Calculated properties

r2SCAN+U predicts that a neutral oxygen-site vacancy in SrTi4O8 (P-1, triclinic) (Wyckoff position 2i (0.32, 0.19, 0.33), O-rich limit) has a total magnetic moment change ΔM of 0.0 Bohr magnetons. r²SCAN gives a neutral ruthenium-site vacancy in RuGa3 (P4_2/mnm, tetragonal) (Ru-rich) a total magnetic moment change ΔM of 0.0 Bohr magnetons. r2SCAN+U gives a neutral cesium-site vacancy in Cs4KLiFe2F12 (R-3m, rhombohedral) (Cs-rich growth conditions, 6c site at fractional coordinates (0, 0, 0.29)) a total magnetic moment change ΔM of 1 Bohr magnetons.